Computed values

Pd14GaTe (Amm2) / r2SCAN / first-neighbor distance r(Pd–Ga) 2.65 angstrom / first-neighbor distance r(Pd–Te) 2.67 angstrom / shortest Pd–Pd bond length 2.69 angstrom
TaWNbRu (F-43m, no. 216) / LDA (remark: doubtful) / Fermi velocity averaged over the Fermi surface 3.113 10⁵ m/s
Hg3Mn4S3Te4 (R3m) / r2SCAN / density 5.803 g/cc / average nearest-neighbor distance ⟨d_NN⟩ 2.602 angstrom / cell length a 4.353 angstrom / lattice parameter c 74.72 angstrom / ⟨d_NN⟩ (Mn site, 4-fold coordination) 2.632 angstrom
In2SeS2 (I41md) / r2SCAN / n (E ⊥ c) 2.208 / refractive index for light polarized along the c axis 2.152
K3GaBi2 (Ibam, no. 72) / r2SCAN+rVV10 shifted to the HSE06 gap / refractive index along the a axis at 589 nm 3.38 / n (E ∥ b, λ = 589 nm) 2.80 / refractive index at 589 nm for light polarized along c 3.74
C3H10CuO8 (P-1, no. 2) / r2SCAN+rVV10 shifted to the HSE06 gap / n_∞ 1.55 / electronic dielectric constant 2.40 / n at 589 nm 1.56 / birefringence in the long-wavelength limit 0.153 / Δn(589 nm) 0.161 / Abbe number 67
Hf5Si3 (P63/mcm, no. 193) / r2SCAN / bulk modulus B_0 147 GPa
Ta2TiO6 (Cm) / MACE-MPA-0 (machine-learned potential) (remark: without LO-TO splitting) / highest-frequency Γ mode without LO–TO splitting 670 cm-1